Calculated properties

crystal, space group, system, theory, remark, formation energy with Fermi level in mid gap [eV]
C16H16O5S, P-1, "nitrogen replacing oxygen, site 2i at 0.38 0.75 0.55, in equilibrium with the phases into which the crystal would decompose", r2SCAN+rVV10 with HSE06 band edges, -, 1.32
Zn4SeS3, P-43m, "aluminum replacing zinc, in the growth that favours it most", r2SCAN with HSE06 band edges, -, -0.28
C, Fd-3m, "interstitial Cu, in the growth that favours it most", r2SCAN with HSE06 band edges, -, 17.19
AgZn2GaSe4, I-42m, "magnesium replacing gallium, in the growth that favours it most", r2SCAN with HSE06 band edges, further charges may be stable, 0.35
CdIn2GeAs4, I-42m, "missing cadmium atom, in the growth that favours it most", r2SCAN+rVV10 with HSE06 band edges, further charges may be stable, 1.96
Ag2Ga2TeS3, C2, "S vacancy, site 4c at 0.25 0.71 0.7, in the growth that favours it most", r2SCAN with HSE06 band edges, further charges may be stable, 1.45
K2UO4, I4/mmm, "hydrogen interstitial, in the growth that favours it most", r2SCAN with HSE06 band edges, -, 0.43
TlBiTe2, R-3m, "thallium on the bismuth site, in the growth that favours it most", r2SCAN+rVV10 with HSE06 band edges, further charges may be stable, 0.06
Ba2Bi2O5, P21/c, "missing bismuth atom, in the growth that favours it most", r2SCAN with HSE06 band edges, -, 2.04
MgCdSi2As4, I-4, "aluminum replacing magnesium, in the growth that favours it most", r2SCAN with HSE06 band edges, -, 0.59
NaP, P212121, "hydrogen interstitial, in the growth that favours it most", r2SCAN with HSE06 band edges, -, 1.35
3C-SiC, F-43m, "potassium replacing silicon, in the growth that favours it most", r2SCAN with HSE06 band edges, -, 9.12
SiSe2, P21/c, "fluorine replacing selenium, site 4e at 0.01 0.05 0.75, in the growth that favours it most", r2SCAN+rVV10 with HSE06 band edges, -, 1.66
Dion–Jacobson CsBa2Ta3O10, -, "barium on the cesium site, in the growth that favours it most", r2SCAN with HSE06 band edges, further charges may be stable, -1.78
GaAl2N3, Cm, "missing nitrogen atom, site 2a at 0.85 0 0.82, in the growth that favours it most", r2SCAN with HSE06 band edges, further charges may be stable, 1.96
BaSrZn2O2Se2, P3m1, "missing barium atom, in the growth that favours it most", r2SCAN with HSE06 band edges, -, 2.03
SrAs, P-62m, "interstitial H, in the growth that favours it most", r2SCAN+rVV10 with HSE06 band edges, further charges may be stable, 0.62
AlTaO4, Pbcn, "chlorine replacing oxygen, site 8d at 0.23 0.19 0.08, in the growth that favours it most", r2SCAN with HSE06 band edges, further charges may be stable, 1.33
La3Cu3Sb4, I-43d, "zirconium replacing lanthanum, in the growth that favours it most", r2SCAN with HSE06 band edges, -, 0.66
rhombohedral Bi2Te3, -, "thulium replacing bismuth, in the growth that favours it most", r2SCAN+rVV10 with HSE06 band edges, -, 0.06
Ga3AlP4, P-43m, "missing phosphorus atom, in the growth that favours it most", r2SCAN with HSE06 band edges, further charges may be stable, 3.04
MgBeSe2, I-42d, "Li on Be's site, in the growth that favours it most", r2SCAN with HSE06 band edges, further charges may be stable, -0.02
wurtzite GaAs, P63mc, "arsenic on the gallium site, in the growth that favours it most", r2SCAN with HSE06 band edges, further charges may be stable, 1.56
SiSeS, C2/m, "nitrogen replacing selenium, in the growth that favours it most", r2SCAN+rVV10 with HSE06 band edges, further charges may be stable, 2.28